Simulation summary

PbMgSSe (space group P2/m) by DFT-r2SCAN → unit cell volume 193.5 Å³, number of formula units Z 2
Sc3TlIn2Te6 (space group C2/m) by DFT-r2SCAN → volume of the unit cell (Z = 2) 749.0 Å³, volume per atom 31.21 Å³
Mn4GaAlB4 (space group Cmmm) by DFT-PBEsol → cell volume 177.8 Å³, number of formula units Z 2
Li2CaMgCl6 (space group R3) by optB88-vdW → volume of the unit cell (hexagonal axes, Z = 3) 651.5 Å³